When Cr on Zn's site in BaZn2(AsO4)2 (P21/c) (site 4e at 0.08 0.69 0.06, in the growth that favours it most) is calculated with r2SCAN with HSE06 band edges (remark: further charges may be stable), the formation energy with the Fermi level at midgap is 1.36 eV.
When Y6MoSb2 (P-62m) is calculated with PET-MAD-S 1.6 (machine-learned potential), the average volume per atom is 28.1 Å³ per atom.
We ran r²SCAN on Ce₂Cu₂Cd (C2/m, no. 12) and found that its Ce-5d N(EF) per eV per Ce atom is 1.12, its Ce-4f N(EF) per eV per Ce atom is 0.64, its Cu-3d N(EF) per eV per Cu atom is 0.058 and its Cd-4d N(EF) per eV per Cd atom is 0.012.
We ran r2SCAN+rVV10 on RhSeF (P3m1) and found that its phonon free energy at 50 K is 40 meV per atom, its phonon free energy at 100 K is 37 meV per atom, its phonon free energy at 200 K is 23 meV per atom, its phonon free energy at 298 K is -1 meV per atom, its phonon free energy at 600 K is -117 meV per atom and its phonon free energy at 1000 K is -329 meV per atom.
We ran r²SCAN on Y₂ScPtGa₃Ge₂ (Amm2, no. 38) and found that its Y-4d N(EF) per eV per Y atom is 0.63, its Sc-3d N(EF) per eV per Sc atom is 0.75, its Pt-5d N(EF) per eV per Pt atom is 0.36, its Ga-4s N(EF) per eV per Ga atom is 0.10, its Ga-4p N(EF) per eV per Ga atom is 0.27 and its Ge-4s N(EF) per eV per Ge atom is 0.059.
We ran r²SCAN on amorphous As37Se63 (remark: a learned potential made the glass) and found that its static dielectric constant ε0 is 10.232.
We ran r²SCAN on ordered Mg₀.₅Zn₀.₅TeO₃ (C2/c, no. 15) and found that its electron effective mass in a direction tilted 7 degrees from the a axis is 0.67 m_0, its conduction-band effective mass along b is 1.5 m_0 and its effective electron mass at 7° to the ab-plane normal is 12 m_0.
When C₈H₉I₃O₂Te (P1̄, no. 2) is calculated with r2SCAN + SOC, the hole-band spin splitting is 0.00 meV, the valence-band spin-splitting coefficient α is 0.00 eV Å, the spin-orbit-induced spin splitting in the conduction band is 0.00 meV and the SOC-induced spin-splitting parameter α (conduction band) is 0.00 eV Å.